K2Na6RbSb3 (space group P-3m1); HSEsol; total spin moment 0.00 μB/formula unit
Co7Ni2Y3 (space group R-3m); rev-vdW-DF2; net moment per formula unit 7.06 μB
GeLu2O (space group P4/nmm); HSE06; magnetic moment per formula unit 0.00 μB
Zr5Si3 (space group I4/mcm); r2SCAN; net moment per formula unit 0.00 μB
Al2NiO4 (space group R3m); r2SCAN+U; net moment per formula unit 0.00 μB
FeLiO2 (space group Immm); r2SCAN+U; total magnetization 0.00 μB per formula unit
K2NbF6 (space group P42/mnm); r2SCAN; total magnetization 1.00 μB per formula unit
Cu2FeS4Sn (space group Fmm2); r2SCAN; magnetic moment 0.00 μB per formula unit
Mg32Pt16Sn15W (space group Fmm2); r2SCAN; total magnetization 3.00 μB per formula unit
Co6Fe3Pr2Si9 (space group Cmmm); r2SCAN (remark: 4f moments left out; the magnetic order is undecided); total magnetic moment 8.51 μB/formula unit
AlGa12InN14 (space group Pmc21); r2SCAN; total magnetic moment 0.00 μB per formula unit
AsGaSZn (space group R3m); r2SCAN; magnetic moment 0.00 μB/formula unit